Calculated properties

WRu3 in #187 by DFT (r2SCAN) -> shear modulus 145 GPa, Young's modulus 379 GPa
Li5CeTe4 in #71 by r²SCAN+rVV10 -> mean Bader charge (Li) 0.88 e, mean Bader charge (Ce) 1.68 e, mean Bader charge (Te) -1.52 e
TiSnO3 in #87 by r²SCAN+rVV10 -> electron density of states mass 1.3 m_e, effective density of conduction states at 300 K 3.9e+19 per cm³, distance to the next conduction band 0.73 eV, hole mass 0.87 m_e, hole density of states mass 0.89 m_e, effective density of valence states at 300 K 2.1e+19 per cm³
YCu2Sb2O4Se2 in #139 by r²SCAN+rVV10 -> colour CIELAB (L*) 59, colour CIELAB (a*) -2, colour CIELAB (b*) 3, colour CIELAB (C*) 4
NaCuS2 in #58 by DFT (r2SCAN) -> electrons per atom (filled shells, Cu 3d) 9.5, band centre from the valence band top (filled shells, Cu 3d) -2.90 eV, electrons per atom (filled shells, S 3p) 4.8, band centre from the valence band top (filled shells, S 3p) -2.18 eV
CsNiO2 in C2/m, temperature: 300 by r²SCAN+U -> share of the heat-carrying phonons' scattering that is by four-phonon collisions at 300 K by the Boltzmann equation in r2SCAN+U 20.1 %, free path beyond which half of the heat is carried at 300 K by the Boltzmann equation in r2SCAN+U 8.5 nm
Ag5Al2 in I4/mmm by PET-OMat-S (machine-learned potential) -> bulk modulus 90 GPa
TbY2Si6 in #166 by DFT-PBEsol (remark: not the ground state) -> net magnetic moment 0.6 μB/atom
LaAu2Cd in #225 by HSE12s -> density of states within about 0.2 eV of the Fermi level 0.710 states/eV per atom, mean Fermi velocity 6.327 10⁵ m/s
HoPtGe in #62 by DFT (r2SCAN) -> bulk modulus 136 GPa
C2H2BNF4 in #4 by r²SCAN + SOC -> r2SCAN gap with the coupling 6.45 eV
CuAuSe4 in #11, valence-band holes by HSE06 + SOC -> Seebeck coefficient at 900 K (doping 1e+19 per cm³) 333 μV/K, Seebeck coefficient at 900 K (doping 1e+20 per cm³) 224 μV/K, Seebeck coefficient at 900 K (doping 1e+21 per cm³) 98 μV/K